According to PBEsol+DMFT, iron dioxide (FeO2) (space group P4_2/mnm, no. 136) (remark: not the ground state; doubtful: differences from other cells or methods may come from unequal k-meshes, smearings or other settings) has a Sommerfeld constant of 64.20 mJ/(mol K²).
At the PBEsol+DMFT level, CaCo2Si2 (space group I4/mmm, no. 139) (uniaxially strained by +1% along [110]) shows a Sommerfeld constant of 5.890 mJ/(mol K²).
At the PBEsol+DMFT level, NbPb2S5Se (space group P3m1, no. 156) shows a Sommerfeld constant of 9.846 mJ/(mol K²).
According to PBEsol+DMFT, VMn2Ge (space group P4/mmm, no. 123) (biaxially strained by -2.4% in the (100) plane) has a Sommerfeld constant of 15.152 mJ/(mol K²).
At the PBEsol+DMFT level, NbNiAs (space group P-62m, no. 189) shows a Sommerfeld constant of 4.755 mJ/(mol K²).
At the PBEsol+DMFT level, the (1 1 0) facet of Ti4Ta2C5 (space group C2/m, no. 12) (slab thickness = 4.4 Å) shows a Sommerfeld constant of 19.07 mJ/(mol K²).
According to PBEsol+DMFT, HfRu2Cu (space group P4/mmm, no. 123) (at 12 gigapascals) has a Sommerfeld constant of 13.184 mJ/(mol K²).
According to PBEsol+DMFT, TiRu2Sb (space group P4/mmm, no. 123) has a Sommerfeld constant of 5.596 mJ/(mol K²).
According to PBEsol+DMFT, TiCoGe (space group P-62m, no. 189) (uniaxially strained by -3.6% along [11-20]) has a Sommerfeld constant of 7.791 mJ/(mol K²).
At the PBEsol+DMFT level, NbMo5 (space group C2/m, no. 12) shows a Sommerfeld constant of 8.556 mJ/(mol K²).
According to PBEsol+DMFT, TaCo2 (space group Fd-3m, no. 227) (biaxially strained by +0.75% in the (001) plane) has a Sommerfeld constant of 17.832 mJ/(mol K²).
At the PBEsol+DMFT level, β-diniobium carbide (Nb2C) shows a Sommerfeld constant of 2.655 mJ/(mol K²). In experiments on NbC0.5 (alloy, orthorhombic), the Sommerfeld coefficient is 0.839 mJ/(mol K²).
According to PBEsol+DMFT, Hf2CrSi6 (space group C222) has a Sommerfeld constant of 8.118 mJ/(mol K²).
According to PBEsol+DMFT, Zr4Ta3Nb4VN4 (space group I4mm) has a Sommerfeld constant of 24.10 mJ/(mol K²).
According to PBEsol+DMFT, Rh3Pt (space group P6_3/mmc, no. 194) has a Sommerfeld constant of 22.360 mJ/(mol K²).
According to PBEsol+DMFT, Ti3S3Se2Te (space group R3, no. 146) has a Sommerfeld constant of 5.760 mJ/(mol K²).
According to PBEsol+DMFT, TaVPt6 (space group Cmmm, no. 65) (biaxially strained by +1.6% in the (001) plane) has a Sommerfeld constant of 16.936 mJ/(mol K²).
At the PBEsol+DMFT level, AgNi4Sn (space group F-43m, no. 216) shows a Sommerfeld constant of 26.694 mJ/(mol K²).
According to PBEsol+DMFT, Ti3Te (space group Pm-3n, no. 223) has a Sommerfeld constant of 18.128 mJ/(mol K²).
At the PBEsol+DMFT level, Y2NiZn (space group P4/mmm, no. 123) shows a Sommerfeld constant of 5.708 mJ/(mol K²).
According to PBEsol+DMFT, Ni2Se3 (space group P2_1/m, no. 11) has a Sommerfeld constant of 10.120 mJ/(mol K²).
At the PBEsol+DMFT level, Ca2RuCuO6 (space group R3, no. 146) shows a Sommerfeld constant of 54.93 mJ/(mol K²).
At the PBEsol+DMFT level, the (001) surface of Ti4MoC4 (space group I4/m) (6.5 Å film) shows a Sommerfeld constant of 10.134 mJ/(mol K²).
According to PBEsol+DMFT, Ti4Rh (space group R-3m, no. 166) has a Sommerfeld constant of 16.895 mJ/(mol K²).
According to PBEsol+DMFT, Z-phase NbCrN has a Sommerfeld constant of 3.021 mJ/(mol K²).
According to PBEsol+DMFT, BaSrNiSbO6 (space group F-43m, no. 216) has a Sommerfeld constant of 10.55 mJ/(mol K²).
At the PBEsol+DMFT level, La4CoBi2 (space group I4/mmm, no. 139) shows a Sommerfeld constant of 16.065 mJ/(mol K²).
According to PBEsol+DMFT, the (110) surface of ScHfIrCo (space group F-43m) (6.7 Å film) has a Sommerfeld constant of 9.252 mJ/(mol K²).
At the PBEsol+DMFT level, Hf4Mn (space group Ibam, no. 72) (biaxially strained by +1% in the (001) plane) shows a Sommerfeld constant of 22.185 mJ/(mol K²).
According to PBEsol+DMFT, TiAl2 (space group Cmmm, no. 65) ([100]–[001] shear strain: +6.75%) has a Sommerfeld constant of 3.297 mJ/(mol K²).
At the PBEsol+DMFT level, Fe3Ge (space group Pm-3n) shows a Sommerfeld constant of 89.20 mJ/(mol K²).
At the PBEsol+DMFT level, Fe2AlGe (space group Pmmm, no. 47) (P4/mmm-ordered, unlike-pair fraction 33%) shows a Sommerfeld constant of 14.088 mJ/(mol K²).